DFT-HSE06 predicts that CdSb2O4 (P42/mbc, #135) has a magnetic moment of 0.00 μB/atom.
DFT-r2SCAN gives Sn4TeS3 (Pm, #6) a refractive indices for light polarised (at θ = 12° from z and φ = 0° from x) of 3.775, a refractive indices for light polarised (at θ = 78° from z and φ = 180° from x) of 3.856 and a refractive indices for light polarised (along b) of 4.073.
DFT-HSE06 gives IrIn6 (P4/mmm, #123) ((001) plane strained biaxially by -1%) a density of states within about 0.2 eV of the Fermi level of 0.425 states/eV per atom, an energy relative to the unstrained cell of 1.638 meV/atom and a mean in-plane stress, positive in tension of -1.001 GPa.
DFT-r2SCAN predicts that MnPdCuAu (I-4m2, #119) has a mean Bader charge (Mn) of 0.97 e, a mean Bader charge (Pd) of -0.42 e, a mean Bader charge (Cu) of 0.15 e and a mean Bader charge (Au) of -0.70 e.